compound, symmetry, functional, result
cubic Ti2NiOs, Fm-3m, r2SCAN, cell volume V (16 atoms) 226.1 Å³
anatase (titanium(IV) oxide), -, PET-MAD-S 1.6+D3(BJ) (machine-learned potential), volume of the unit cell (12 atoms) 134.9 Å³
rhombohedral Cu2SnWO6, R-3, PET-MAD-S 1.6 (machine-learned potential), "volume of the unit cell (hexagonal axes, 30 atoms) 328.4 Å³; volume per atom 10.95 Å³"
InGa3AlAs5, R3m, PBEsol, conventional cell volume (hexagonal axes) 713.2 Å³; number of formula units Z 3
cubic gallium monoarsenide, -, GFN1-xTB (tight binding), conventional cell volume 192.6 Å³; number of formula units Z 4; volume per atom 24.08 Å³
La4SeBr5, C2/m, r2SCAN, cell volume (Z = 2) 669.6 Å³; volume per atom 33.48 Å³
monoclinic ordered Ga0.5Al0.5As, Cm, PBEsol, volume of the unit cell (24 atoms) 546.1 Å³; volume per atom 22.75 Å³
cubic CoIn, Pm-3m, MACE-MPA-0 (machine-learned potential), cell volume V (Z = 1) 30.56 Å³
orthorhombic C8H6Br2I3S6, Cmcm, r2SCAN+rVV10, volume of the unit cell (Z = 4) 1880 Å³
orthorhombic Ti2Sn3, Fdd2, r2SCAN, cell volume V 856.9 Å³; number of formula units Z 8
orthorhombic V2FeNi5, Cmmm, MACE-MPA-0 (machine-learned potential), volume of the conventional unit cell (Z = 2) 181.2 Å³
monoclinic Au6In2Ag, C2/m, WC, unit-cell volume (Z = 2) 331.3 Å³